Simulation summary

TiS₂Br₂ in C2/m by HSE06+D3 → mean distance from the Ti site to its 8 nearest neighbours 2.556 Å